Simulation summary

1. Nb$_{2}$V$_{3}$B$_{6}$ in Cmmm, No. 65: DFT (r2SCAN) reflectance (450 nm) 48 %, reflectance (550 nm) 51 %, reflectance (633 nm) 54 %, reflectance (650 nm) 54 %